{"formula": "rhombohedral ScAl3", "sg": "R-3m", "xc": "GGA-PBEsol", "room-temperature resistivity [uOhm cm]": 15.7}
{"formula": "hexagonal CaCo2H6", "sg": "P6/mmm", "xc": "r²SCAN", "maximum local moment m_max [Bohr magnetons]": 1.09, "saturation magnetic polarisation Js [T]": 0.41, "magnitude of the spin polarisation of the Fermi-level density of states [%]": 71, "E(lowest non-FM order) − E(FM) [meV per magnetic atom]": 7}
{"formula": "rhombohedral Ba3Al(BO3)3", "sg": "R-3", "case": "at a temperature of 600 K", "xc": "r²SCAN", "κ_lat [W/m·K]": 1.8, "lattice thermal conductivity κl in the absence of isotopic disorder [W/m·K]": 1.8, "phonon thermal conductivity κph in grains of size 100 nm [W/m·K]": 1.5, "thermal diffusivity of the lattice [mm²/s]": 0.64, "constant-volume heat capacity [MJ/(m³ K)]": 2.78, "anharmonic phonon linewidth as a percentage of phonon frequency (weighted by heat capacity)": 4.2}
{"formula": "monoclinic W10AgAu", "sg": "C2/m", "case": "at the lattice parameters of Ta10AgAu", "xc": "GGA-PBEsol", "mean nearest-neighbour distance [Å]": 2.730, "average distance from the W site to its 14 nearest neighbors [Å]": 3.020}
{"formula": "MoMnAlC", "sg": "P-3m1", "xc": "r²SCAN", "worst-axis ρ0λ [×10⁻¹⁶ Ω m²]": 270}
{"formula": "(001)-oriented monoclinic Mo5Os4Ir15 surface", "sg": "C2/m", "xc": "RPBE", "RPBE E_ads(N2, molecular) [eV]": -0.37}
{"formula": "(001)-oriented tetragonal BaAgSn3 surface", "sg": "I4mm", "case": "Ba termination above Sn", "xc": "r²SCAN", "WF [eV]": 1.95}
{"formula": "tetragonal SrCu4P2", "sg": "P4_2/mnm", "xc": "r²SCAN", "mean imaginary part of the interband dielectric function from 800 to 2500 nm": 14}
{"formula": "chalcopyrite MgGeAs2(100) grown on tetragonal AlGaAs2(001) [zincblende (100)], lattice match 3", "xc": "r2SCAN+rVV10", "shortest interfacial contact distance [Å]": 2.44}
{"formula": "MgI2", "sg": "R-3m", "xc": "r2SCAN+rVV10", "valence-band separation Ev1 − Ev2 [eV]": 0.00}
{"formula": "orthorhombic ordered Sn0.5Si0.5O2", "sg": "Cmmm", "case": "(010) in-plane biaxial strain of +3%", "xc": "HSE", "calculated energy band gap [eV]": 3.30}
{"formula": "triclinic Nb2MoO8", "sg": "P1", "case": "Mo-on-Nb antisite (Mo_Nb), 1a site at (0, 0, 0)", "xc": "r2SCAN with HSE06 band edges", "remark": "further charges may be stable", "full width at half maximum of the emission band at room temperature for hole capture at charge 0 [eV]": 0.65}
{"formula": "cubic AgSnSb", "sg": "F-43m", "xc": "PET-OMAD-S (machine-learned potential)", "minimum optical phonon frequency ω_min at the Γ point (imaginary modes negative) [1/cm]": 72.42}
{"formula": "spinel CdCr2O4", "xc": "B3LYP", "calculated energy band gap [eV]": 4.12}
{"formula": "orthorhombic WAlSi", "sg": "Fdd2", "xc": "r²SCAN", "heat of formation [eV/atom]": -0.23}
{"formula": "monoclinic GaTa(PO4)2(SO4)", "sg": "Cc", "xc": "r²SCAN", "occupation n_3p per P atom": 1.0, "centroid of the occupied P 3p PDOS (E_VBM = 0) [eV]": -5.16, "occupation n_3p per S atom": 1.2, "centroid of the occupied S 3p PDOS (E_VBM = 0) [eV]": -6.95, "occupation n_2p per O atom": 4.9, "centroid of the occupied O 2p PDOS (E_VBM = 0) [eV]": -3.15}
{"formula": "hexagonal Ba3Sr3As4P2", "sg": "P-62m", "xc": "HSE06+SOC", "undoped electrical conductivity over relaxation time at 600 K [×10¹⁸ per Ω m s]": 0.0010, "undoped electrical conductivity over relaxation time at 900 K [×10¹⁸ per Ω m s]": 0.033}
{"formula": "hexagonal NbFe6Ge6", "sg": "P6/mmm", "xc": "r²SCAN", "pressure coefficient dω/dp of the highest optical phonon [cm-1/GPa]": 5.0, "Grüneisen parameter γi of the highest-wavenumber mode": 2.18, "lowest Grüneisen parameter among modes from 50 cm-1 upward": 0.89, "K0 [GPa]": 148}
{"formula": "LaMnSiN", "sg": "P4/nmm", "case": "(100) surface, ending in LaMnSiN over LaMnSiN", "xc": "r²SCAN", "WF [eV]": 3.28}
{"formula": "orthorhombic Pt5Rh2Al7", "sg": "Cmmm", "xc": "PET-OMat-S (machine-learned potential)", "heat of formation [eV/atom]": -0.98}
{"formula": "rhombohedral GeV(BO3)2", "sg": "R-3", "xc": "r2SCAN+U", "heat of formation [eV/atom]": -2.37}
{"formula": "ScInS2", "sg": "R3m", "xc": "GW (G0W0@r2SCAN)", "calculated energy band gap [eV]": 1.27}
{"formula": "alpha-Zn2V2O7", "case": "Zn-on-vanadium antisite (Zn_V), growth conditions giving the lowest defect formation energy", "xc": "r2SCAN with HSE06 band edges", "remark": "further charges may be stable", "midgap formation energy [eV]": 4.63}
{"formula": "tetragonal Ag2Au4Sb", "sg": "I4/mmm", "xc": "r²SCAN", "worst-axis ρ0λ [×10⁻¹⁶ Ω m²]": 14.1}
{"formula": "Pd5In2Sb", "sg": "I4/mmm", "xc": "r²SCAN", "L* (CIELAB colour)": 78, "CIE a*": 1, "CIELAB b*": 8, "C*": 8}
{"formula": "tetragonal Sr3Ge2O7", "sg": "I4/mmm", "xc": "HSE", "calculated minimum direct energy gap [eV]": 4.04}
{"formula": "Hf2ZrSe", "sg": "Cmcm", "xc": "r²SCAN", "density of states at the Fermi level [per eV per atom]": 0.48}
{"formula": "orthorhombic Cs2MnTe2", "sg": "Ibam", "xc": "r2SCAN+rVV10", "maximum phonon frequency [1/cm]": 197, "highest zone-center longitudinal optical phonon frequency [1/cm]": 197, "mean phonon frequency [1/cm]": 85, "ΘD from the first moment of the phonon DOS [K]": 163, "largest frequency gap in the phonon band structure [1/cm]": 28, "zero-point energy [meV/atom]": 15.8}
{"formula": "hexagonal Ni3In", "sg": "P6_3/mmc", "case": "uniaxial [1-100] strain of -2.4%, laterally clamped", "xc": "rev-vdW-DF2", "magnetic moment per atom [μB per atom]": 0.12}
{"formula": "ZnTe", "sg": "F-43m", "case": "Ti on Zn's site", "xc": "HSE", "ZPL energy for electron capture by the +1 charge state [eV]": 1.65, "Franck–Condon relaxation energy on electron trapping by the +1 charge state [eV]": 0.21, "avg. phonon energy (e⁻ capture at q = +1) [meV]": 20, "lower limit on the Huang–Rhys factor for electron capture by a center of charge +1": 10.5, "classical electron capture barrier for charge state +1 [eV]": 2.41, "emission peak energy for radiative electron capture in charge state +1 [eV]": 1.44}
{"formula": "orthorhombic RbHfF5", "sg": "Cmce", "case": "F self-interstitial (F_i), growth conditions giving the lowest defect formation energy", "xc": "r2SCAN with HSE06 band edges", "formation energy at the VBM for charge state 0 [eV]": 1.96, "formation energy at the VBM for charge state -1 [eV]": 4.68}
{"formula": "orthorhombic NaPbBiSe3", "sg": "Imm2", "xc": "r2SCAN+rVV10", "magnetic moment per atom [μB per atom]": 0.00}